With r²SCAN, we obtain for ScCr2C2 (Fddd) a maximum sphere-projected spin moment of 0.79 Bohr magnetons.
With r2SCAN+U, we obtain for orthorhombic Mg₁₄CoVO₁₆ (Pmmm) a maximum sphere-projected spin moment of 2.57 Bohr magnetons.
With r²SCAN, we obtain for trigonal Mn₂Fe(CN)₆ (manganous ferrocyanide) (P-31m) a maximum sphere-projected spin moment of 4.22 Bohr magnetons.
Calculations on rhombohedral Ti₅Fe₄Sb₄ (R3m) with r²SCAN yield a maximum sphere-projected spin moment of 1.91 Bohr magnetons.